Computed values

trigonal PdFeRe (P3m1, no. 156), on the lattice of ReFeNi; r²SCAN; N(E) within ~0.2 eV of EF 0.875 states/eV per atom; mean magnitude of the group velocity on the Fermi surface 4.126 10⁵ m/s
tetragonal SnAu4 (I4/m, no. 87); GGA-PBEsol; N(E) within ~0.2 eV of EF 0.288 states/eV per atom
RhSn (P63/mmc); WC; N(E) within ~0.2 eV of EF 0.378 states/eV per atom; mean magnitude of the group velocity on the Fermi surface 7.709 10⁵ m/s
orthorhombic Al4AgCoRu3 (Fmm2, no. 42); r²SCAN (remark: doubtful: the average over energy may be far from the value at the Fermi level itself, and can even change the other way); N(E) within ~0.2 eV of EF 0.360 states/eV per atom
orthorhombic MoV2 (Fmmm, no. 69); GGA-PBEsol; N(E) within ~0.2 eV of EF 1.109 states/eV per atom; mean magnitude of the group velocity on the Fermi surface 4.474 10⁵ m/s; Voigt–Reuss–Hill shear modulus 73.81 GPa; VRH-averaged elastic modulus E 199.6 GPa; intraband plasma frequency ωp (isotropic average) 7.501 eV; (ρλ)_avg over directions 4.944 10⁻¹⁶ Ω m²
monoclinic Cu7Rh3(110) surface (C2/m, no. 12), 10.5 Å film; r2SCAN+D3(BJ)-ATM; N(E) within ~0.2 eV of EF 0.955 states/eV per atom
RuZn2Ge (P63/mmc); OFR2; N(E) within ~0.2 eV of EF 0.494 states/eV per atom
cubic GaCuRhTi (F-43m, no. 216); BEEF-vdW; N(E) within ~0.2 eV of EF 0.862 states/eV per atom; mean magnitude of the group velocity on the Fermi surface 2.652 10⁵ m/s; Voigt–Reuss–Hill shear modulus 33.90 GPa; VRH-averaged elastic modulus E 94.71 GPa; elastic stiffness coefficient c11 165.8 GPa; elastic stiffness coefficient c12 146.4 GPa
monoclinic Sn2Ga2In3(110) surface (C2/m, no. 12), 9.1 Å film; OFR2; N(E) within ~0.2 eV of EF 0.404 states/eV per atom
full-Heusler Ru2TiSi; TM; N(E) within ~0.2 eV of EF 0.021 states/eV per atom
orthorhombic AlTa (Cmcm, no. 63); MS0; N(E) within ~0.2 eV of EF 0.446 states/eV per atom; mean magnitude of the group velocity on the Fermi surface 5.218 10⁵ m/s
rhombohedral manganese ditelluride (R-3m, no. 166), -2.4% biaxial strain in the (0001) plane; HSE06; N(E) within ~0.2 eV of EF 0.318 states/eV per atom; spin polarization near EF 67.18 %; maximum local spin moment 3.838 Bohr magnetons [lab value: unstrained MnTe2 (cubic, Pa-3): ordered moment = 5 μB (for Mn, 4.2 K)]
orthorhombic Pt2Mo (Immm, no. 71), -1.5% uniaxial strain along [100], other dimensions held; PBEsol+SOC; N(E) within ~0.2 eV of EF 0.617 states/eV per atom; mean magnitude of the group velocity on the Fermi surface 4.995 10⁵ m/s
rhombohedral VBiAs2 (R3m, no. 160); rev-vdW-DF2; N(E) within ~0.2 eV of EF 0.988 states/eV per atom; mean magnitude of the group velocity on the Fermi surface 3.363 10⁵ m/s
tetragonal elemental rubidium (I4/mmm, no. 139); GGA-PBEsol; N(E) within ~0.2 eV of EF 0.890 states/eV per atom; mean magnitude of the group velocity on the Fermi surface 7.334 10⁵ m/s; Voigt–Reuss–Hill shear modulus 0.96 GPa; VRH-averaged elastic modulus E 2.61 GPa; total energy with respect to the body-centered cubic phase -0.22 meV/atom; VRH Poisson's ratio 0.355 [lab value: Rb (bcc, Im-3m): shear modulus = 0.91 GPa (298 K), Young's modulus = 2.35 GPa, Poisson's ratio = 0.292]
trigonal Ti6O (P-31m, no. 162), +1% uniaxial strain along [0001]; GGA-PBEsol; N(E) within ~0.2 eV of EF 0.766 states/eV per atom; strain energy Es 1.151 meV/atom; uniaxial tensile stress (negative in compression) 2.281 GPa
orthorhombic PtPdSr2Ge6 (Amm2, no. 38); LDA; N(E) within ~0.2 eV of EF 0.330 states/eV per atom
orthorhombic SrAsF (Cmcm, no. 63); PBEsol+D3(BJ) (remark: doubtful: the k-mesh, or the interpolation on it, may be too coarse); N(E) within ~0.2 eV of EF 0.136 states/eV per atom
TiFeO3 (Amm2); r²SCAN (remark: doubtful: the run may have ended in a false, metastable or unconverged electronic or spin state); N(E) within ~0.2 eV of EF 0.369 states/eV per atom; spin polarization near EF -98.04 %
trigonal Ge3Si2C (P3m1, no. 156), +4.5% shear strain between [11-20] and [0001]; r²SCAN; N(E) within ~0.2 eV of EF 0.093 states/eV per atom; strain energy Es 6.987 meV/atom; shearing stress (τ) 2.762 GPa
cubic ordered Hf0.5Zr0.5W2 (F-43m, no. 216); HSE12s+SOC; N(E) within ~0.2 eV of EF 0.346 states/eV per atom
tetragonal CdPt5 (P4/mmm, no. 123); MS2; N(E) within ~0.2 eV of EF 1.245 states/eV per atom
tetragonal NiMoV2 (P4/mmm, no. 123), at 6 GPa; GGA-PBEsol; N(E) within ~0.2 eV of EF 1.234 states/eV per atom; mean magnitude of the group velocity on the Fermi surface 2.510 10⁵ m/s
orthorhombic Mo3Ta5 (Cmmm, no. 65); MS0; N(E) within ~0.2 eV of EF 0.822 states/eV per atom
VRh (Cmmm); HSE06; N(E) within ~0.2 eV of EF 0.228 states/eV per atom; mean magnitude of the group velocity on the Fermi surface 4.731 10⁵ m/s
ScAgZn2 (F-43m), (110) surface, 6.8 Å film; GGA-PBEsol; N(E) within ~0.2 eV of EF 0.623 states/eV per atom
monoclinic LuIBr (P2_1/m, no. 11); LDA; N(E) within ~0.2 eV of EF 0.660 states/eV per atom
tetragonal RuMn7 (I4/mmm, no. 139), on the lattice of V7Ru; r²SCAN; N(E) within ~0.2 eV of EF 1.328 states/eV per atom; spin polarization near EF -15.54 %; maximum local spin moment 3.701 Bohr magnetons
tetragonal Pt2MnHf (P4/mmm, no. 123); SCAN+rVV10; N(E) within ~0.2 eV of EF 0.467 states/eV per atom; mean magnitude of the group velocity on the Fermi surface 4.273 10⁵ m/s; spin polarization near EF -83.18 %; maximum local spin moment 3.292 Bohr magnetons
tetragonal SnVZr (P4/nmm, no. 129), on the lattice of ZrTiSn; vdW-DF3-opt2; N(E) within ~0.2 eV of EF 0.664 states/eV per atom
tetragonal AgZrGe2 (P4/nmm, no. 129); r2SCAN+D3(BJ)+SOC; N(E) within ~0.2 eV of EF 0.393 states/eV per atom
trigonal ordered TiS1.5Te0.5 (P3m1, no. 156), at 6 GPa; HSE06+D3(BJ); N(E) within ~0.2 eV of EF 0.232 states/eV per atom